* Co18Pt6Cu3Si (P-3m1): r2SCAN mass density 12.15 g/cm³, cohesive energy 4.94 eV atom⁻¹, N(E<sub>F</sub>) 0.51 per eV per atom
* La3Ag3Bi4 (I-43d): r2SCAN+rVV10 slope of E<sub>g</sub> versus pressure -2.9 meV/GPa, computed band gap volume deformation potential 0.19 eV, computed volume deformation potential of the minimum direct band gap -1.20 eV, hydrostatic bulk modulus 65.6 GPa
* ZnSr<sub>2</sub>As<sub>2</sub> (Cmc2<sub>1</sub>): r2SCAN+rVV10 ΔE<sub>hull</sub> 5 meV/atom, cohesive energy 3.49 eV atom⁻¹, mass density 4.84 g/cm³
* Sn<sub>4</sub>Rh<sub>5</sub>Ba<sub>2</sub> (Fmmm): r2SCAN unscreened Drude plasma frequency ħω_p 2.96 eV, minimum unscreened plasma energy over polarizations 1.78 eV, lowest plasmon frequency 11.36 eV, plasmonic quality factor −ε<sub>1</sub>/ε<sub>2</sub> at 633 nm 0.04, absorptance averaged over the solar spectrum in the opaque limit 46 %, VLT (10 nm film) 36 %